DFT results

| compound | symmetry | theory | result |
|---|---|---|---|
| LaIr3B2 | P6/mmm | r2SCAN | cell volume V (Z = 1) 83.33 Å³ |
| TaPtS2Se2 | Cm | rVV10 | unit cell volume (Z = 2) 257.2 Å³ |
| TiCoCuAl | P4mm | PET-OMat-S (machine-learned potential) | cell volume (Z = 1) 52.55 Å³; volume per atom 13.14 Å³ |
| Ti3Cu5Al2 | P4/mmm | SevenNet-0 (machine-learned potential) | volume of the unit cell (10 atoms) 141.0 Å³ |
| LiCaMgAl2SbTe4 | P1 | r2SCAN+rVV10 | cell volume V (Z = 1) 328.6 Å³; volume per atom 32.86 Å³ |
| Ta8Si3C | P422 | r2SCAN | unit cell volume (Z = 1) 183.1 Å³; volume per atom 15.26 Å³ |
| KGe3P3 | Pmc21 | LDA | cell volume 334.9 Å³; number of formula units Z 2 |
| Mo3Ge2 | P321 | r2SCAN | cell volume V 1073 Å³; number of formula units Z 13 |
| PbSc2Zr2O6 | I4/mmm | r2SCAN | unit cell volume (Z = 2) 306.2 Å³; volume per atom 13.92 Å³ |
| TlBiCl6 | P312 | HSE06+D3 | volume of the unit cell 249.4 Å³; number of formula units Z 1 |
| InAlN2 | P-6m2 | SCAN | cell volume V 50.24 Å³; number of formula units Z 1; volume per atom 12.56 Å³ |
| CoAg | R-3m | SevenNet-0 (machine-learned potential) | unit cell volume (hexagonal axes, Z = 3) 87.45 Å³; volume per atom 14.57 Å³ |